Simulation summary

Formula; Space group; Theory; Result
Fe3Rh4; No. 139; DFT (r2SCAN); "width of hyperbolic range 0.00 eV; mean interband ε2 from 800 to 2500 nm 45"
Si2C3H6Cl4; No. 2; hybrid DFT (HSE06); "theoretical least direct gap 6.64 eV; theoretical band gap with spin-orbit coupling 6.58 eV"